Simulation summary

## kyanite (Al2SiO5)
r2SCAN results
density: 3.67 g/cm³
energy above competing phases: -6 meV/atom
cohesive energy: 6.46 eV/atom
measured: density 3.6 g/cm³ (kyanite, from specific gravity)

## LiBaP7 (#2)
r2SCAN results
density: 2.42 g/cm³
energy above competing phases: 59 meV/atom
cohesive energy: 3.53 eV/atom